Calculated properties

Compound; Space group; Theory; Unit cell volume [Å³]; Number of atoms in the cell; Volume per atom [Å³]
C16H16N2O; P-1; r2SCAN+rVV10; 600.6; 70; 8.580